Simulation summary

formula, symmetry, system, functional, remark, result
Fe₂Pt₃Ni, P4/mmm, "(1 1 0) surface, 7.6 Å film", HSE06, "doubtful: the run may have ended in a false, metastable or unconverged electronic or spin state", density of states within about 0.2 eV of the Fermi energy 0.326 states/eV per atom; degree of spin polarisation around EF -30.66 %; largest atomic spin magnetic moment 3.642 μB
NdCd(100) [Pm3̄m] on MgCO₃(101̄4) [R3̄c], -, -, r2SCAN+rVV10 with HSE06 band edges, this method failed a lab check: a barrier's change between two metals on one substrate; 4f levels left out, ΦBn 1.26 eV; ΦBp 5.89 eV
ordered W₀.₅Mo₀.₅Se₁.₅S₀.₅, P6̄m2, -, r2SCAN shifted to the HSE06 gap with spin–orbit coupling, -, n⊥c (λ = 589 nm) 4.81; refractive index n in the crystallographic c direction at λ = 589 nm 3.32
Cu₂ZnCl₄, P4̄2m, -, r2SCAN, -, lowest optical phonon frequency at Γ (imaginary shown as negative) 45.47 cm^-1